Computed values

CrNbB3 [Cmcm]
functional: DFT-r2SCAN
mean Bader charge on niobium atoms: 1.45 e
mean Bader charge on chromium atoms: 0.90 e
mean Bader charge on boron atoms: -0.78 e

In6RhCa2 [P-3m1]
functional: DFT-r2SCAN
mean Bader charge on calcium atoms: 1.37 e
mean Bader charge on rhodium atoms: -1.01 e
mean Bader charge on indium atoms: -0.29 e

ZnIr5Sc2B2 [P4/mbm]
functional: DFT-r2SCAN
mean Bader charge on scandium atoms: 1.68 e
mean Bader charge on iridium atoms: -0.81 e
mean Bader charge on zinc atoms: 0.47 e
mean Bader charge on boron atoms: 0.11 e

Mn2Ni3Rh3 [Pmmm]
functional: DFT-r2SCAN
mean Bader charge on manganese atoms: 0.82 e
mean Bader charge on nickel atoms: -0.05 e
mean Bader charge on rhodium atoms: -0.50 e

Pt3ZnO8 [R-3m]
functional: r2SCAN+rVV10
mean Bader charge on zinc atoms: 1.42 e
mean Bader charge on platinum atoms: 1.72 e
mean Bader charge on oxygen atoms: -0.82 e

RaLi2GeS4 [I-42m]
functional: DFT-r2SCAN
mean Bader charge on lithium atoms: 0.90 e
mean Bader charge on radium atoms: 1.54 e
mean Bader charge on germanium atoms: 1.46 e
mean Bader charge on sulfur atoms: -1.20 e

La4SbTeSe2 [Imma]
functional: r2SCAN+rVV10
mean Bader charge on lanthanum atoms: 1.54 e
mean Bader charge on antimony atoms: -1.69 e
mean Bader charge on tellurium atoms: -1.40 e
mean Bader charge on selenium atoms: -1.53 e

Rh2LaGe2 [P4/nmm]
functional: DFT-r2SCAN
mean Bader charge on lanthanum atoms: 1.60 e
mean Bader charge on rhodium atoms: -0.81 e
mean Bader charge on germanium atoms: 0.00 e

CuH8C10O4F6 [P-1]
functional: r2SCAN+rVV10
mean Bader charge on copper atoms: 1.20 e
mean Bader charge on hydrogen atoms: 0.08 e
mean Bader charge on carbon atoms: 0.69 e
mean Bader charge on oxygen atoms: -1.18 e
mean Bader charge on fluorine atoms: -0.68 e

ordered Hf0.5Ti1.5Sb [Pmc2_1]
functional: DFT-r2SCAN
mean Bader charge on hafnium atoms: 1.10 e
mean Bader charge on titanium atoms: 0.89 e
mean Bader charge on antimony atoms: -1.89 e

AgY2Si2 [P4/mbm]
functional: DFT-r2SCAN
mean Bader charge on yttrium atoms: 1.60 e
mean Bader charge on silver atoms: -0.77 e
mean Bader charge on silicon atoms: -1.22 e

RuCa2O4 [I4/mmm]
functional: DFT-r2SCAN
mean Bader charge on calcium atoms: 1.60 e
mean Bader charge on ruthenium atoms: 1.86 e
mean Bader charge on oxygen atoms: -1.26 e

ZnCoY4 [C2/c]
functional: DFT-r2SCAN
mean Bader charge on yttrium atoms: 1.13 e
mean Bader charge on cobalt atoms: -2.33 e
mean Bader charge on zinc atoms: -2.20 e

Cs2CdSnSe4 [I-42m]
functional: r2SCAN+rVV10
mean Bader charge on cesium atoms: 0.78 e
mean Bader charge on cadmium atoms: 0.79 e
mean Bader charge on tin atoms: 1.27 e
mean Bader charge on selenium atoms: -0.90 e

CaAgAu2 [Pmmn]
functional: DFT-r2SCAN
mean Bader charge on calcium atoms: 1.42 e
mean Bader charge on silver atoms: -0.02 e
mean Bader charge on gold atoms: -0.70 e

Au3La2 [I4/mmm]
functional: DFT-r2SCAN
mean Bader charge on lanthanum atoms: 1.57 e
mean Bader charge on gold atoms: -1.05 e

SnSr2Te3 [Immm]
functional: r2SCAN+rVV10
mean Bader charge on strontium atoms: 1.47 e
mean Bader charge on tin atoms: 0.77 e
mean Bader charge on tellurium atoms: -1.24 e

Mn3Ag4CsCl12 [R32]
functional: r2SCAN+U+rVV10
mean Bader charge on cesium atoms: 0.89 e
mean Bader charge on silver atoms: 0.63 e
mean Bader charge on manganese atoms: 1.50 e
mean Bader charge on chlorine atoms: -0.66 e

PSe [C2/m]
functional: r2SCAN+rVV10
mean Bader charge on phosphorus atoms: 0.28 e
mean Bader charge on selenium atoms: -0.28 e

AlMo2Sc [F-43m]
functional: DFT-r2SCAN
mean Bader charge on scandium atoms: 1.41 e
mean Bader charge on molybdenum atoms: -0.75 e
mean Bader charge on aluminum atoms: 0.09 e

Rh19Sr5P12 [P-62m]
functional: DFT-r2SCAN
mean Bader charge on strontium atoms: 1.35 e
mean Bader charge on rhodium atoms: -0.19 e
mean Bader charge on phosphorus atoms: -0.26 e

MgLa3O [Imm2]
functional: r2SCAN+rVV10
mean Bader charge on lanthanum atoms: 0.79 e
mean Bader charge on magnesium atoms: -0.95 e
mean Bader charge on oxygen atoms: -1.42 e

Al4AuCu3Sr2 [P-4m2]
functional: DFT-r2SCAN
mean Bader charge on strontium atoms: 1.36 e
mean Bader charge on copper atoms: -1.49 e
mean Bader charge on gold atoms: -2.12 e
mean Bader charge on aluminum atoms: 0.97 e

Pt8B2P [C2/m]
functional: DFT-r2SCAN
mean Bader charge on platinum atoms: -0.18 e
mean Bader charge on boron atoms: 0.50 e
mean Bader charge on phosphorus atoms: 0.44 e

GaTa5 [Cmmm]
functional: DFT-r2SCAN
mean Bader charge on tantalum atoms: 0.15 e
mean Bader charge on gallium atoms: -0.77 e

IrY6Si2 [P-62m]
functional: DFT-r2SCAN
mean Bader charge on yttrium atoms: 1.40 e
mean Bader charge on iridium atoms: -3.51 e
mean Bader charge on silicon atoms: -2.44 e

YB12H12 [C2/c]
functional: DFT-r2SCAN
mean Bader charge on yttrium atoms: 1.68 e
mean Bader charge on boron atoms: 0.49 e
mean Bader charge on hydrogen atoms: -0.63 e

Ta2O5 [P2/m]
functional: DFT-r2SCAN
mean Bader charge on tantalum atoms: 3.07 e
mean Bader charge on oxygen atoms: -1.23 e

CuPbTlBr4 [P2_1/m]
functional: r2SCAN+rVV10
mean Bader charge on thallium atoms: 0.72 e
mean Bader charge on lead atoms: 1.22 e
mean Bader charge on copper atoms: 0.50 e
mean Bader charge on bromine atoms: -0.61 e

Fe4La2Sb5 [Cm]
functional: DFT-r2SCAN
mean Bader charge on lanthanum atoms: 1.51 e
mean Bader charge on iron atoms: 0.15 e
mean Bader charge on antimony atoms: -0.73 e

Ca3Tl [Fm-3m]
functional: DFT-r2SCAN
mean Bader charge on calcium atoms: 1.05 e
mean Bader charge on thallium atoms: -3.15 e

Cu2ZrCa [P4/mmm]
functional: DFT-r2SCAN
mean Bader charge on calcium atoms: 1.29 e
mean Bader charge on zirconium atoms: 1.34 e
mean Bader charge on copper atoms: -1.31 e